* tetragonal MgCuSTe (P4/mmm), external pressure of 1.5 GPa: PBEsol (remark: doubtful) R at 589 nm 15.79 %
* orthorhombic NiPt (Amm2), +1% axial strain along [001] at fixed cross-section: PBEsol R at 589 nm 69.77 %, index of refraction n for 589 nm light 2.429, imaginary part of the refractive index at 589 nm 4.514, index of refraction n for 193 nm light 1.427, imaginary part of the refractive index at 193 nm 1.595
* monoclinic gallium antimonate (P2/c): HSE06+BSE R at 589 nm 12.76 %, index of refraction n for 589 nm light 2.112
* monoclinic Zr3Pt2Si4 (C2/m), +1.5% (010) biaxial strain: r²SCAN R at 589 nm 53.83 %, index of refraction n for 589 nm light 3.358, imaginary part of the refractive index at 589 nm 3.178, index of refraction n for 193 nm light 1.986, imaginary part of the refractive index at 193 nm 2.298
* tetragonal Ti4N3 (I4/mmm), external pressure of 10 GPa: v2-sregTM R at 589 nm 55.61 %, index of refraction n for 589 nm light 2.599, imaginary part of the refractive index at 589 nm 3.235, index of refraction n for 193 nm light 2.052, imaginary part of the refractive index at 193 nm 1.759
* ZrOTe (P63mc): TM R at 589 nm 39.59 %, index of refraction n for 589 nm light 3.706, imaginary part of the refractive index at 589 nm 1.546, index of refraction n for 193 nm light 1.836, imaginary part of the refractive index at 193 nm 2.111
* orthorhombic BaPdRuSiGe (C222), m/n superlattice, m = 1, n = 1: PBEsol R at 589 nm 47.24 %, index of refraction n for 589 nm light 2.959, imaginary part of the refractive index at 589 nm 2.600, index of refraction n for 193 nm light 1.776, imaginary part of the refractive index at 193 nm 1.605
* trigonal ordered IrSn0.5Ge0.5 (P-3m1), m/n superlattice, m = 4, n = 4: PBEsol R at 589 nm 60.06 %, index of refraction n for 589 nm light 2.181, imaginary part of the refractive index at 589 nm 3.424, index of refraction n for 193 nm light 1.748, imaginary part of the refractive index at 193 nm 2.574
* trigonal RbNiO6I (P312): HSE06 (remark: doubtful: two programs disagree under PBEsol) R at 589 nm 12.80 %, imaginary part of the refractive index at 589 nm 0.000, index of refraction n for 193 nm light 1.523
* InB4P3As2 (R3m): rev-vdW-DF2 R at 589 nm 30.37 %, index of refraction n for 589 nm light 2.674, imaginary part of the refractive index at 589 nm 1.365, index of refraction n for 193 nm light 2.160, imaginary part of the refractive index at 193 nm 2.738
* CoCl3 (P-31m): G0W0+BSE R at 589 nm 14.10 %, index of refraction n for 589 nm light 2.202
* trigonal TiNb2S2Se4 (P3m1): rev-vdW-DF2 R at 589 nm 32.92 %, index of refraction n for 589 nm light 3.495, imaginary part of the refractive index at 589 nm 0.797, index of refraction n for 193 nm light 1.320, imaginary part of the refractive index at 193 nm 1.800
* TaIr (Pm-3m): PBEsol R at 589 nm 53.74 %, index of refraction n for 589 nm light 1.268, imaginary part of the refractive index at 589 nm 2.413, index of refraction n for 193 nm light 1.615, imaginary part of the refractive index at 193 nm 3.055
* orthorhombic GeSi6C (Amm2): r²SCAN R at 589 nm 34.44 %, index of refraction n for 589 nm light 3.830, imaginary part of the refractive index at 589 nm 0.195, index of refraction n for 193 nm light 1.327, imaginary part of the refractive index at 193 nm 2.940
* trigonal Fe2Co3Ge (P-3m1): PBEsol (remark: doubtful: two programs disagree under PBEsol) R at 589 nm 55.45 %, index of refraction n for 589 nm light 3.227, imaginary part of the refractive index at 589 nm 3.333, imaginary part of the refractive index at 193 nm 1.785
* monoclinic Ru6Al4SiGe (C2/m), ε_[100] = +0.5%, uniaxial: PBEsol R at 589 nm 32.27 %, index of refraction n for 589 nm light 2.776, imaginary part of the refractive index at 589 nm 1.462, index of refraction n for 193 nm light 2.839, imaginary part of the refractive index at 193 nm 1.575
* Pb2SeS3 (Pmc21): r²SCAN R at 589 nm 37.24 %, index of refraction n for 589 nm light 3.943, imaginary part of the refractive index at 589 nm 0.835, index of refraction n for 193 nm light 1.306, imaginary part of the refractive index at 193 nm 1.942